Calculated properties

Task: estimate the r2SCAN result for NaCa2Al2(PO4)2(OH)F4·2H2O (space group P21/m, monoclinic) (T = 300 K).
Answer: upper cut-off frequency enclosing 50% of the integrated spectral thermal conductivity κ(ω) 65 cm⁻¹ and upper cut-off frequency enclosing 90% of the integrated spectral thermal conductivity κ(ω) 193 cm⁻¹

Task: estimate the r2SCAN result for Y2RhSbO7 (space group Imma, orthorhombic) (T = 600 K).
Answer: upper cut-off frequency enclosing 50% of the integrated spectral thermal conductivity κ(ω) 60 cm⁻¹ and upper cut-off frequency enclosing 90% of the integrated spectral thermal conductivity κ(ω) 199 cm⁻¹

Q: What does r2SCAN give for Mg2GaVO6 (space group R3, rhombohedral) (T = 600 K)?
A: The upper cut-off frequency enclosing 50% of the integrated spectral thermal conductivity κ(ω) is 76 cm⁻¹ and the upper cut-off frequency enclosing 90% of the integrated spectral thermal conductivity κ(ω) is 334 cm⁻¹.

Q: What does r2SCAN give for La2MoO6 (space group I41/acd) (at 600 K)?
A: The upper cut-off frequency enclosing 50% of the integrated spectral thermal conductivity κ(ω) is 73 cm⁻¹ and the upper cut-off frequency enclosing 90% of the integrated spectral thermal conductivity κ(ω) is 465 cm⁻¹.

Task: estimate the r2SCAN result for Sc3SnS6 (space group R-3) (at 600 K).
Answer: upper cut-off frequency enclosing 50% of the integrated spectral thermal conductivity κ(ω) 42 cm⁻¹ and upper cut-off frequency enclosing 90% of the integrated spectral thermal conductivity κ(ω) 139 cm⁻¹

Task: estimate the r2SCAN result for chalcopyrite BeSiAs2 (T = 600 K).
Answer: upper cut-off frequency enclosing 50% of the integrated spectral thermal conductivity κ(ω) 83 cm⁻¹ and upper cut-off frequency enclosing 90% of the integrated spectral thermal conductivity κ(ω) 147 cm⁻¹

Q: What does r2SCAN+rVV10 give for GdScBr6 (space group C2, monoclinic) (T = 300 K)?
A: The upper cut-off frequency enclosing 50% of the integrated spectral thermal conductivity κ(ω) is 22 cm⁻¹ and the upper cut-off frequency enclosing 90% of the integrated spectral thermal conductivity κ(ω) is 72 cm⁻¹.

Task: estimate the r2SCAN result for Al3O3(PO4) (space group R3m, rhombohedral) (T = 600 K).
Answer: upper cut-off frequency enclosing 50% of the integrated spectral thermal conductivity κ(ω) 105 cm⁻¹ and upper cut-off frequency enclosing 90% of the integrated spectral thermal conductivity κ(ω) 379 cm⁻¹